DFT results

GdCrVO6 [Cc] / r²SCAN+U / quadrupole coupling size (Cr): 27.4 MHz / highest NQR line (Cr): 13.8 MHz / field gradient Vzz (V): 4.44 ×10²¹ V/m² / field gradient's asymmetry (V): 0.95 / quadrupole coupling size (V): 5.58 MHz / highest NQR line (V): 1.08 MHz
HoOsB2 [Pnma] / r2SCAN meta-GGA / bulk modulus: 222 GPa